With r2SCANh, we obtain for Nb1 O6 Sb1 Ti1 (space group P-1, triclinic) a magnetic moment of 0.00 μB per formula unit.

With DFT-PBE, we obtain for Tb3Pd4Ge4 (space group Immm) (remark: 4f moments left out) a magnetic moment per formula unit of 0.00 μB.

Calculations on Mg1 Mn4 Se2 Te3 (space group I-4m2, tetragonal) with DFT-r2SCAN (remark: another spin order may be lower) yield a net magnetic moment of 20.0 μB/formula unit.

With DFT-r2SCAN, we obtain for Sn5 Sr1 Zn1 (space group R3m, rhombohedral) a total magnetic moment of 0.00 μB per formula unit.

With DFT-r2SCAN, we obtain for Co4 Mn5 Ru1 (space group P4/mmm, tetragonal) a net magnetic moment of 19.48 μB/formula unit.

With DFT (LDA), we obtain for MnNiP (space group P-62m) (remark: other calculations of this phase find no net moment) a magnetic moment per formula unit of 2.42 μB.

Calculations on Cu1 O2 Pm1 (space group R-3m, rhombohedral) with DFT-r2SCAN (remark: 4f moments left out) yield a total spin moment per formula unit of 0.00 μB.

With r2SCAN+rVV10, we obtain for BaH2S2 (space group R-3m) a net magnetic moment of 0.00 μB/formula unit.